First-principles data

Compound; Symmetry; Method; Result
KCdCO3F; P-6c2; r²SCAN; "electron mass (in the ab plane) 0.54 m_e; electron mass (along c) 0.62 m_e"
Cu2Rh3Sr; P6/mmm; r²SCAN; "nearest neighbours (Rh–Cu) 2.56 Å; nearest neighbours (Sr–Cu) 3.07 Å"